compound	space group	theory	result
Au4SnIn	No. 65	HSE06	cell volume V (Z = 2) 236.7 Å³
ordered TiGa1.5Al0.5	No. 65	r²SCAN	cell volume V (12 atoms) 184.8 Å³
Ti2PdAg	No. 225	r2SCAN+rVV10	cell volume V (16 atoms) 263.1 Å³
C17H17O5P	P21	r2SCAN+rVV10	cell volume V (80 atoms) 757.6 Å³
Nb2TiWO8	No. 8	r²SCAN	cell volume V 303.9 Å³; number of formula units Z 2
CaBi2S4	No. 166	r2SCAN+rVV10	cell volume V (hexagonal axes, 21 atoms) 532.6 Å³
CuPt-type PtAg	-	MACE-MPA-0 (machine-learned potential)	cell volume V (hexagonal axes) 98.43 Å³; number of atoms in the cell 6
Sr2ScBiO6	R-3	PBEsol	cell volume V (hexagonal axes) 413.3 Å³; number of atoms in the cell 30; volume per atom 13.78 Å³
CsCl-type VMn	-	PET-OMat-S (machine-learned potential)	cell volume V 23.71 Å³; number of formula units Z 1; volume per atom 11.85 Å³
ZrSnSe4	No. 65	r²SCAN	cell volume V 325.0 Å³; number of formula units Z 2
CuMgO2	No. 12	r²SCAN	cell volume V (8 atoms) 78.00 Å³
HfWO4	P4/nmm	r²SCAN	cell volume V (Z = 2) 123.3 Å³